r²SCAN+rVV10 with HSE06 band edges predicts that a platinum(110)/lead bromide (001) Schottky contact, lattice match 2 (remark: this method failed a lab check: a barrier's change between two metals on one substrate) has an electron barrier of 1.51 eV and a hole barrier of 2.00 eV.
r²SCAN+rVV10 with HSE06 band edges gives I4/mcm Cr5B3(001) on Cmc21 SrBi2Ta2O9(100) (remark: this method failed a lab check: a barrier's change between two metals on one substrate) an electron barrier of 1.39 eV and a hole barrier of 2.34 eV.
r²SCAN with HSE06 band edges gives the aluminum nitride (000-1)/WIr interface (remark: this method failed its lab check) an electron barrier of 3.00 eV and a hole barrier of 2.60 eV.
r²SCAN+rVV10 with HSE06 band edges gives 1L-SnSe/magnesium(10-10) (remark: this method failed a lab check: a barrier's change between two contacts, against spectra) an electron barrier of 0.386 eV and a hole barrier of 1.16 eV.
r²SCAN+rVV10 with HSE06 band edges predicts that 1L-ZrNCl/Ti2CCl2 (remark: this method failed a lab check: a barrier's change between two contacts, against spectra) has an electron barrier of 0.258 eV and a hole barrier of 2.623 eV.
r²SCAN with HSE06 band edges predicts that La2Ni3 on Si(001) (remark: this method failed its lab check) has an electron barrier of 0.35 eV and a hole barrier of 0.77 eV.
r²SCAN+rVV10 with HSE06 band edges gives monolayer HfS2 on Ru(10-10) (remark: this method failed a lab check: a barrier's change between two contacts, against spectra) an electron barrier of 0.582 eV and a hole barrier of 1.471 eV.
r²SCAN+rVV10 with HSE06 band edges predicts that a NiMnSb(100)/magnesium oxide (100) Schottky contact (remark: this method failed a lab check: a barrier's change between two metals on one substrate) has an electron barrier of 3.06 eV and a hole barrier of 3.63 eV.